Within r2SCAN+rVV10, Ba2GaSb2 (Ibam) is found to have a mean Bader basin volume (Ba) of 30.8 Å³, a mean Bader basin volume (Ga) of 20.1 Å³ and a mean Bader basin volume (Sb) of 49.7 Å³.
Within r²SCAN, HfZr₂NbN₄ (P2/m) is found to have a resistivity times mean free path along worst axis of 10.5 ×10⁻¹⁶ Ω m².
NaGaTe₂ (I4/mcm) was studied in r²SCAN, where its volume equals 29.1 Å³ per atom.
Within HSE06, N_O in InGaZnO₄ (P2/m) (ordered alloy structure) (remark: N_O(+4) may not be converged) is found to have a metastable transition level above valence band (+4/+3) of 1.47 eV and a metastable transition level below conduction band (+4/+3) of 1.51 eV.
Within r²SCAN, Y₃AuGa₃ (C2/m) is found to have an absorption of a small sphere in water (400 to 700 nm) of 20 μm²/μm³ and an absorption of a small sphere in water (700 to 1350 nm) of 6.3 μm²/μm³.
Rb₅LaMo₄O₁₆ (P2/m) was studied in r2SCAN+SOC, where its valence spin splitting equals 0.00 meV, its valence spin splitting coefficient α equals 0.00 eV Å, its conduction spin splitting equals 0.00 meV and its conduction spin splitting coefficient α equals 0.00 eV Å.
LaScAl₂ (Fm-3m) was studied in PBEsol, where its lowest optical phonon at the zone centre (negative if imaginary) equals 176.4 cm⁻¹, its electron-phonon coupling constant λ equals 0.243 and its electrons' mean free path at 300 K equals 8.458 nm.
Within r²SCAN, Ca₂MgAg₃ (P6₃/mmc) is found to have a permittivity at 633 nm (ε1) of -15 and a permittivity at 633 nm (ε2) of 5.7.